CdMnTi2O6 (R3); GGA-PBE; unit-cell volume (hexagonal axes, 30 atoms) 345.6 Å³; volume per atom 11.52 Å³
Ga5TiO4 (P21/c); r²SCAN; unit-cell volume 1154 Å³; number of atoms in the cell 80
Ti4PbSiC2 (P-6m2); HSE; unit-cell volume (8 atoms) 111.7 Å³
LaNi4Sb3O12 (P1); r2SCAN+U+rVV10; unit-cell volume 230.4 Å³; number of formula units Z 1; volume per atom 11.52 Å³
ZrTiN2 (R-3m); r²SCAN; unit-cell volume (hexagonal axes) 129.4 Å³; number of formula units Z 3; volume per atom 10.79 Å³
CoSi(BO3)2 (R-3); r2SCAN+U; unit-cell volume (hexagonal axes, Z = 3) 247.2 Å³
GaAg3 (P63/mmc); SevenNet-l3i5 (machine-learned potential); unit-cell volume (Z = 2) 141.4 Å³
chalcopyrite AgInSe2; r2SCANh; unit-cell volume (16 atoms) 447.7 Å³